Simulation summary

HSE06 gives Co<sub>5</sub>Al<sub>4</sub>Si (No. 123) (remark: doubtful) a cell volume of 112.3 Å³, a number of atoms in the cell of 10 and a volume per atom of 11.23 Å³. PBE predicts that cubic CaSnO<sub>3</sub> has a cell volume of 67.24 Å³ and a number of formula units Z of 1. r²SCAN gives EuPd<sub>2</sub>Sb<sub>2</sub> (No. 129) a unit cell volume of 229.5 Å³ and a number of formula units Z of 2. r²SCAN gives Ge<sub>6</sub>Si<sub>5</sub>C (No. 8) a volume of the conventional unit cell of 471.7 Å³ and a number of formula units Z of 2. HSE06 predicts that Mg<sub>4</sub>HgS<sub>5</sub> (No. 160) has a volume of the conventional unit cell (hexagonal axes) of 700.2 Å³ and a number of atoms in the cell of 30. r2SCAN+U gives FeHf(PO<sub>4</sub>)<sub>2</sub> (No. 12) a volume of the unit cell (24 atoms) of 290.6 Å³. r2SCAN+SOC predicts that PtAuSn<sub>4</sub> (No. 123) has a volume of the unit cell (Z = 1) of 143.2 Å³ and a volume per atom of 23.86 Å³. PET-OMat-S (machine-learned potential) predicts that Cu<sub>2</sub>CdAlTe<sub>4</sub> (No. 42) has a unit cell volume (Z = 4) of 931.8 Å³ and a volume per atom of 29.12 Å³. r2SCAN+U predicts that FeVO<sub>3</sub> (No. 161) has a unit cell volume (hexagonal axes) of 304.8 Å³ and a number of atoms in the cell of 30. MS0 predicts that BaSeWO<sub>6</sub> (No. 143) has a unit cell volume of 145.3 Å³, a number of atoms in the cell of 9 and a volume per atom of 16.15 Å³. r²SCAN predicts that MgV2O5 (Cmcm) has a unit cell volume (32 atoms) of 403.6 Å³. PBEsol gives Ba5SSe4 (Immm) a volume of the unit cell of 688.4 Å³ and a number of atoms in the cell of 20.